- Hf2Pd2LiAg (Amm2, no. 38): BEEF-vdW unit cell volume 212.6 Å³, number of formula units Z 2, volume per atom 17.72 Å³
- Mg2NbB4 (Immm, no. 71): DFT-r2SCAN cell volume V 148.4 Å³, number of atoms in the cell 14, volume per atom 10.60 Å³
- Be3Zn2SeTe4 (R3m, no. 160): PET-MAD-S 1.6 (machine-learned potential) cell volume V (hexagonal axes) 714.3 Å³, number of atoms in the cell 30
- NaLiMn2O6 (C2/c, no. 15): r²SCAN+U conventional cell volume 478.8 Å³, number of atoms in the cell 40